Task: estimate the r²SCAN result for Gd<sub>3</sub>CuO<sub>6</sub> in P-1, triclinic (remark: other calculations of this phase find no net moment).
Answer: total spin moment per formula unit 21.0 μB

Task: estimate the GGA-PBEsol result for Sc<sub>3</sub>Ta<sub>2</sub>N<sub>6</sub> in C2/m, monoclinic.
Answer: total spin moment per formula unit 0.00 μB

Q: What does r²SCAN give for Na<sub>2</sub>NiH<sub>6</sub> in Fm-3m, cubic?
A: The total spin moment per formula unit is 0.00 μB.

Task: estimate the r²SCAN result for Al<sub>7</sub>VSi<sub>8</sub>O<sub>28</sub> in P1, triclinic (remark: the magnetic order is undecided).
Answer: total spin moment per formula unit 2.00 μB

Task: estimate the GGA-PBE result for CuZnO<sub>2</sub> in P3m1, trigonal (remark: another spin order may be lower).
Answer: total spin moment per formula unit 0.63 μB

Q: What does r²SCAN give for Nb<sub>2</sub>CoB<sub>2</sub> in Immm, orthorhombic?
A: The total spin moment per formula unit is 0.00 μB.

Q: What does r2SCAN+SOC give for LaBiRuAlO<sub>6</sub> in R3, rhombohedral (remark: another spin order may be lower)?
A: The total spin moment per formula unit is 0.99 μB.

Task: estimate the r²SCAN result for H6FeO3F3 in R3m (remark: not the ground state).
Answer: total spin moment per formula unit 5.00 μB

Task: estimate the r2SCAN+rVV10 result for PbI2 in Fm-3m.
Answer: total spin moment per formula unit 0.00 μB

Q: What does GGA-PBEsol give for CoNi<sub>3</sub> in R-3m, rhombohedral?
A: The total spin moment per formula unit is 3.41 μB.

Q: What does optB86b-vdW give for Rh<sub>5</sub>Co in P4/mmm, tetragonal?
A: The total spin moment per formula unit is 0.00 μB.

Q: What does r²SCAN give for NbCoAs in Pnma, orthorhombic?
A: The total spin moment per formula unit is 0.82 μB.

Q: What does r²SCAN give for Mg5Co2Ti7N14 in C2/m?
A: The total spin moment per formula unit is 0.00 μB.

Task: estimate the LAK result for MnFe<sub>3</sub> in R-3m, rhombohedral (remark: another spin order may be lower).
Answer: total spin moment per formula unit 10.95 μB

Task: estimate the r²SCAN result for Sc<sub>2</sub>NbVSi<sub>2</sub> in P-4m2, tetragonal (remark: doubtful; another spin order may be lower).
Answer: total spin moment per formula unit 1.22 μB

Q: What does BLYP give for GdAg<sub>2</sub> in I4/mmm, tetragonal (remark: in its own antiferromagnetic order)?
A: The total spin moment per formula unit is 0.00 μB.